compound; symmetry; system; functional; scalar surface stress ½ Tr f (positive if tensile) [N/m]
Ba5Mg2; Ibam; (010) surface, ending in Ba over Mg; r2SCAN; 0.1
MnCo3Ga2; P-3m1; (0001) surface, ending in half a plane of Ga over Co and Ga; r2SCAN; 0.7
Zr8C3N2; C2/m; (110) surface, 2 Zr termination above CN; r2SCAN; 1.7
ScGa; Cmcm; (110) surface, Sc termination above Ga; r2SCAN; -0.5
YBi2Cu2O4Se2; I4/mmm; (101) surface, ending in O over Bi; r2SCAN; 0.5
Ca4MgTe5; R-3m; (10-110) surface, Ca4MgTe5 termination above Ca4MgTe5; r²SCAN+rVV10; 0.8
La5Cu5O13; P4/m; (100) surface, a half-occupied layer of La termination above CuO; r2SCAN; 1.8
Magnéli phase V6O11; -; (103) surface, a half-occupied layer of O termination above a half-occupied layer of O, 2 O and 2 O; r2SCAN; 0.9
NaBa2OsO6; Fm-3m; (111) surface, ending in half a plane of Na over Ba; r2SCAN; 0.6
Th7Ir3; P63mc; (10-10) surface, Th termination above 2 Th; r2SCAN; 1.2
GdScS3; Pnma; (100) surface, 2 S termination above Gd; r2SCAN; 0.6
Sr2MnGe2O7; P-421m; (101) surface, O (out of GeO2) termination above Sr, O, GeO (out of GeO2) and O; r²SCAN+U; 0.3
RhSi; P21/c; (001) surface, ending in Rh over Si; r2SCAN; -0.5
Mn2S3; R-3; (10-11) surface, a half-occupied layer of S termination above a half-occupied layer of Mn, a half-occupied layer of S and S; r2SCAN; 0.8
LiIrB; Fddd; (011) surface, a half-occupied layer of Li termination above Ir; r2SCAN; 1.2
Ge2Sb2Te5; Cm; (010) surface, Ge2Sb2Te5 termination above Ge2Sb2Te5; r²SCAN+rVV10; -0.2
Mg4Pd3Au; R-3m; (0001) surface, a half-occupied layer of Au termination above Mg; r2SCAN; 1.5
ZnInAlO4; Cmcm; (110) surface, ZnAl termination above O; r2SCAN; -0.4
CoAl3; Pnma; (100) surface, Al termination above Co; r2SCAN; 1.7
Fe3B2; P4/mbm; (100) surface, a half-occupied layer of Fe termination above B; r2SCAN; 3.4
YSbF8; P21/m; (001) surface, a half-occupied layer of F termination above a half-occupied layer of F and Sb; r2SCAN; 0.4
In3BiTe; P21/m; (10-1) surface, In termination above Te; r²SCAN+rVV10; 0.1
Sm3Ru; Pnma; (100) surface, 2 Sm termination above Ru; r2SCAN; 1.5
Y3WB7; Cmcm; (100) surface, Y3WB7 termination above Y3WB7; r2SCAN; 2.5